First-principles data

r2SCAN+SOC predicts that AsBiSe3 [P21/m] (remark: The undoped crystal's own electrons and holes change the coefficient by 10 μV/K or more up to 10¹⁸ per cm³ at 300 K, up to 10¹⁹ at 600 K and up to 10²⁰ at 900 K, and the second set's often at heavier doping and lower temperature too. Those values hang on the gap, and on giving electrons and holes the same relaxation time. r2SCAN usually makes a gap too narrow. HSE06 gives these bands a gap of 0.30 eV) has a Seebeck coefficient along the maximum-conductivity direction at zero doping and T = 300 K of -70 μV/K, a 300 K undoped thermopower along the axis of second-highest σ of 207 μV/K, a 600 K undoped thermopower along the axis of second-highest σ of 151 μV/K and a 900 K undoped thermopower along the axis of second-highest σ of 67 μV/K.
r2SCAN+SOC predicts that CaIn4Ir [Pmma] (remark: The undoped crystal's own electrons and holes change the coefficient by 10 μV/K or more up to 10²¹ per cm³ at 300 K, up to 10²¹ at 600 K and up to 10²¹ at 900 K, and the second set's often at heavier doping and lower temperature too. Those values, of which some even have their sign reversed, hang on the overlap, and on giving electrons and holes the same relaxation time. HSE06 gives these bands no gap) has a Seebeck coefficient S_c of the undoped material at 300 K of -1 μV/K, a Seebeck coefficient S_c of the undoped material at 600 K of -1 μV/K and a Seebeck coefficient S_c of the undoped material at 900 K of -2 μV/K.
HSE06+SOC predicts that AgAl5Te8 [P-42m] has an intrinsic Seebeck coefficient at 900 K of -259 μV/K.
r2SCAN+SOC predicts that Ag2SeSnTe2 [Cmc21] (remark: The undoped crystal's own electrons and holes change the coefficient by 10 μV/K or more up to 10¹⁹ per cm³ at 300 K, up to 10²⁰ at 600 K and up to 10²⁰ at 900 K, and the second set's often at heavier doping and lower temperature too. Those values, of which some even have their sign reversed, hang on the gap, and on giving electrons and holes the same relaxation time. r2SCAN usually makes a gap too narrow. HSE06 gives these bands a gap of 0.37 eV) has a S_a (undoped, 300 K) of -200 μV/K, a S_a (undoped, 600 K) of -152 μV/K, a S_a (undoped, 900 K) of -158 μV/K, a thermopower S (undoped, b direction, 300 K) of -117 μV/K, a thermopower S (undoped, b direction, 600 K) of -83 μV/K and a thermopower S (undoped, b direction, 900 K) of -70 μV/K.
r2SCAN+SOC gives BaCu2GeS3Se [P1] (remark: The undoped crystal's own electrons and holes change the coefficient by 10 μV/K or more up to 10¹⁸ per cm³ at 900 K, and the second set's often at heavier doping and lower temperature too. Those values hang on the gap, and on giving electrons and holes the same relaxation time. r2SCAN usually makes a gap too narrow. HSE06 gives these bands a gap of 1.60 eV) an intrinsic Seebeck coefficient at 600 K of -166 μV/K and an intrinsic Seebeck coefficient at 900 K of -126 μV/K.
r2SCAN+SOC predicts that Ag3VO4 (silver orthovanadate) [C2/c] (remark: The undoped crystal's own electrons and holes change the coefficient by 10 μV/K or more up to 10¹⁸ per cm³ at 900 K, and the second set's often at heavier doping and lower temperature too. Those values hang on the gap, and on giving electrons and holes the same relaxation time. r2SCAN usually makes a gap too narrow. HSE06 gives these bands a gap of 2.03 eV) has an intrinsic Seebeck coefficient at 900 K of -130 μV/K.
r2SCAN+SOC gives Li2PdO2 [Immm] an intrinsic Seebeck coefficient at 900 K of -407 μV/K.
r2SCAN+SOC gives GeIn4S4 [Pa-3] an intrinsic Seebeck coefficient at 900 K of -754 μV/K.
HSE06+SOC gives GeIn2Te4 [I-42m] a S_a (undoped, 300 K) of -105 μV/K, a S_a (undoped, 600 K) of -38 μV/K, a S_a (undoped, 900 K) of -21 μV/K, a Seebeck coefficient S_c of the undoped material at 300 K of -369 μV/K, a Seebeck coefficient S_c of the undoped material at 600 K of -260 μV/K and a Seebeck coefficient S_c of the undoped material at 900 K of -224 μV/K.
r2SCAN+SOC predicts that Ag3PO4 (trisilver phosphate) [C2/c] (remark: The undoped crystal's own electrons and holes change the coefficient by 10 μV/K or more up to 10¹⁸ per cm³ at 600 K and up to 10¹⁹ at 900 K, and the second set's often at heavier doping and lower temperature too. Those values, of which some even have their sign reversed, hang on the gap, and on giving electrons and holes the same relaxation time. r2SCAN usually makes a gap too narrow. HSE06 gives these bands a gap of 1.76 eV) has a Seebeck coefficient along the maximum-conductivity direction at zero doping and T = 600 K of -364 μV/K, a Seebeck coefficient along the maximum-conductivity direction at zero doping and T = 900 K of -290 μV/K, a 600 K undoped thermopower along the axis of second-highest σ of -419 μV/K, a 900 K undoped thermopower along the axis of second-highest σ of -330 μV/K, a S (undoped, third-best conducting axis, 600 K) of -338 μV/K and a S (undoped, third-best conducting axis, 900 K) of -283 μV/K.
r2SCAN+SOC gives Cd3HgO4 [Pmn21] (remark: The undoped crystal's own electrons and holes change the coefficient by 10 μV/K or more up to 10²⁰ per cm³ at 300 K, up to 10²⁰ at 600 K and up to 10²¹ at 900 K, and the second set's often at heavier doping and lower temperature too. Those values, of which some even have their sign reversed, hang on the gap, and on giving electrons and holes the same relaxation time. r2SCAN usually makes a gap too narrow. HSE06 gives these bands a gap of 0.56 eV) an intrinsic Seebeck coefficient at 300 K of -83 μV/K, an intrinsic Seebeck coefficient at 600 K of -69 μV/K and an intrinsic Seebeck coefficient at 900 K of -67 μV/K.
HSE06+SOC predicts that Br4I2PdRb2 [I4/mmm] has a S_a (undoped, 600 K) of 110 μV/K, a S_a (undoped, 900 K) of 118 μV/K, a Seebeck coefficient S_c of the undoped material at 600 K of -726 μV/K and a Seebeck coefficient S_c of the undoped material at 900 K of -525 μV/K.
HSE06+SOC predicts that InSbSe2 [R-3m] has an intrinsic Seebeck coefficient at 300 K of -3 μV/K, an intrinsic Seebeck coefficient at 600 K of 20 μV/K and an intrinsic Seebeck coefficient at 900 K of 29 μV/K.
HSE06+SOC gives La3O6Sn [Cmc21] a thermopower S (undoped, b direction, 300 K) of 2 μV/K.
HSE06+SOC gives In2Te5 (diindium pentatelluride) [I4/m] an intrinsic Seebeck coefficient at 900 K of -251 μV/K.
HSE06+SOC predicts that gray arsenic has a S_a (undoped, 300 K) of 16 μV/K, a S_a (undoped, 600 K) of 26 μV/K, a S_a (undoped, 900 K) of 29 μV/K, a Seebeck coefficient S_c of the undoped material at 300 K of -6 μV/K, a Seebeck coefficient S_c of the undoped material at 600 K of -12 μV/K and a Seebeck coefficient S_c of the undoped material at 900 K of -21 μV/K.
r2SCAN+SOC gives BCuHg2Se4 [I-4] (remark: The undoped crystal's own electrons and holes change the coefficient by 10 μV/K or more up to 10¹⁹ per cm³ at 300 K, up to 10²⁰ at 600 K and up to 10²⁰ at 900 K, and the second set's often at heavier doping and lower temperature too. Those values, of which some even have their sign reversed, hang on the gap, and on giving electrons and holes the same relaxation time. r2SCAN usually makes a gap too narrow) an intrinsic Seebeck coefficient at 300 K of -87 μV/K, an intrinsic Seebeck coefficient at 600 K of -78 μV/K and an intrinsic Seebeck coefficient at 900 K of -90 μV/K.
r2SCAN+SOC predicts that AlB2Mg2Rh5 [P4/mbm] (remark: The undoped crystal's own electrons and holes change the coefficient by 10 μV/K or more up to 10²¹ per cm³ at 300 K, up to 10²¹ at 600 K and up to 10²¹ at 900 K, and the second set's often at heavier doping and lower temperature too. Those values hang on the overlap, and on giving electrons and holes the same relaxation time. r2SCAN can close a real gap) has a S_a (undoped, 300 K) of 6 μV/K, a S_a (undoped, 600 K) of 10 μV/K, a S_a (undoped, 900 K) of 12 μV/K, a Seebeck coefficient S_c of the undoped material at 300 K of 11 μV/K, a Seebeck coefficient S_c of the undoped material at 600 K of 20 μV/K and a Seebeck coefficient S_c of the undoped material at 900 K of 30 μV/K.
HSE06+SOC gives Ag2GeHgS2Te2 [Fmm2] a Seebeck coefficient S_c of the undoped material at 300 K of -724 μV/K, a Seebeck coefficient S_c of the undoped material at 600 K of -391 μV/K and a Seebeck coefficient S_c of the undoped material at 900 K of -291 μV/K.
r2SCAN+SOC gives Ag2CaTe2 [P-3m1] an intrinsic Seebeck coefficient at 900 K of -390 μV/K.
HSE06+SOC predicts that As2Se2Te [R3m] has an intrinsic Seebeck coefficient at 600 K of -138 μV/K and an intrinsic Seebeck coefficient at 900 K of -112 μV/K.
HSE06+SOC gives GeSeSn4Te4 [R3m] an intrinsic Seebeck coefficient at 600 K of -58 μV/K and an intrinsic Seebeck coefficient at 900 K of -43 μV/K.
HSE06+SOC gives As4Ga4SZn [R3m] an intrinsic Seebeck coefficient at 900 K of -540 μV/K.
HSE06+SOC gives S8Sn2Zr3 [C2/m] a Seebeck coefficient along the maximum-conductivity direction at zero doping and T = 600 K of 37 μV/K, a Seebeck coefficient along the maximum-conductivity direction at zero doping and T = 900 K of 150 μV/K, a 600 K undoped thermopower along the axis of second-highest σ of 748 μV/K, a 900 K undoped thermopower along the axis of second-highest σ of 487 μV/K, a S (undoped, third-best conducting axis, 600 K) of -662 μV/K and a S (undoped, third-best conducting axis, 900 K) of -474 μV/K.